According to PBEsol, HgZn₄S₃Te₂ [Cm, #8] has a unit-cell volume of 469.5 Å³ and a number of formula units Z of 2.

According to r²SCAN, Ta₄SnC₂P [P-6m2, #187] has a unit-cell volume (8 atoms) of 116.8 Å³.